We ran r2SCAN on Ga1 Pt9 Sc2 (space group P4/mmm, tetragonal) and found that its C$_{11}$ is 316 GPa, its C$_{12}$ is 179 GPa, its C$_{13}$ is 180 GPa, its C$_{33}$ is 319 GPa, its C$_{44}$ is 107 GPa and its C$_{66}$ is 109 GPa.
We ran r2SCAN on Ca1 Mg1 P1 (space group I4/mmm, tetragonal) and found that its C$_{11}$ is 114 GPa, its C$_{12}$ is 46.2 GPa, its C$_{13}$ is 20.6 GPa, its C$_{33}$ is 135 GPa, its C$_{44}$ is 45.5 GPa and its C$_{66}$ is 65.5 GPa.
When Ca2 Fe3 O8 (space group P-1, triclinic) is calculated with r2SCAN+U, the C$_{45}$ is -2.9 GPa, the C$_{46}$ is 4.1 GPa and the C$_{56}$ is -4.8 GPa.
We ran r2SCAN on O1 S2 Tm2 (space group P2$_1$/c, monoclinic) and found that its C$_{46}$ is -0.7 GPa.
When MgAlON (space group Pca21) is calculated with r2SCAN, the C$_{11}$ is 294 GPa, the C$_{12}$ is 110 GPa, the C$_{13}$ is 101 GPa, the C$_{22}$ is 276 GPa, the C$_{23}$ is 96.2 GPa and the C$_{33}$ is 267 GPa.
We ran r2SCAN on Ag3 Ga1 La2 (space group Pmm2, orthorhombic) and found that its C$_{44}$ is 26.6 GPa, its C$_{55}$ is 18.8 GPa and its C$_{66}$ is 22.6 GPa.
We ran r2SCAN on Fe1 P1 Ti1 (space group P-62m, hexagonal) and found that its C$_{11}$ is 333 GPa, its C$_{12}$ is 98.5 GPa, its C$_{13}$ is 128 GPa, its C$_{33}$ is 292 GPa and its C$_{44}$ is 146 GPa.
When Hf2 N1 Zn1 (space group Cmcm, orthorhombic) is calculated with r2SCAN, the C$_{44}$ is 84.9 GPa, the C$_{55}$ is 114 GPa and the C$_{66}$ is 107 GPa.
We ran r2SCAN on skutterudite Co$_2$Ge$_3$Te$_3$ (space group R-3, rhombohedral) and found that its C$_{15}$ is 0.7 GPa.
When La2 Mg1 Ni1 O6 (space group R-3, rhombohedral) is calculated with r2SCAN+U, the C$_{11}$ is 254 GPa, the C$_{12}$ is 123 GPa, the C$_{13}$ is 115 GPa, the C$_{33}$ is 298 GPa, the C$_{44}$ is 93.0 GPa and the C$_{14}$ is 5.1 GPa.
When Co3 Mg2 O8 (space group P-1, triclinic) is calculated with r2SCAN+U, the C$_{11}$ is 325 GPa, the C$_{12}$ is 105 GPa, the C$_{13}$ is 96.1 GPa, the C$_{22}$ is 335 GPa, the C$_{23}$ is 88.0 GPa and the C$_{33}$ is 286 GPa.
We ran r2SCAN on Ba3Pd7Ag2 (space group R-3m) and found that its C$_{11}$ is 130 GPa, its C$_{12}$ is 70.9 GPa, its C$_{13}$ is 57.5 GPa, its C$_{33}$ is 146 GPa, its C$_{44}$ is 27.7 GPa and its C$_{14}$ is 7.7 GPa.
When Cu6 Pd1 Zn2 (space group C2/m, monoclinic) is calculated with r2SCAN, the C$_{11}$ is 217 GPa, the C$_{12}$ is 140 GPa, the C$_{13}$ is 103 GPa, the C$_{22}$ is 186 GPa, the C$_{23}$ is 137 GPa and the C$_{33}$ is 223 GPa.
We ran r2SCAN on Ag5 Ca3 (space group P-62m, hexagonal) and found that its C$_{11}$ is 80.4 GPa, its C$_{12}$ is 40.3 GPa, its C$_{13}$ is 38.7 GPa, its C$_{33}$ is 56.7 GPa and its C$_{44}$ is 24.2 GPa.
We ran r2SCAN on Ga3 Ti2 V1 (space group Immm, orthorhombic) and found that its C$_{11}$ is 189 GPa, its C$_{12}$ is 108 GPa, its C$_{13}$ is 51.8 GPa, its C$_{22}$ is 198 GPa, its C$_{23}$ is 59.0 GPa and its C$_{33}$ is 256 GPa.
When SrMo6Se4S4 (space group P1) is calculated with r2SCAN, the C$_{11}$ is 125 GPa, the C$_{12}$ is 38.6 GPa, the C$_{13}$ is 32.2 GPa, the C$_{22}$ is 111 GPa, the C$_{23}$ is 41.6 GPa and the C$_{33}$ is 126 GPa.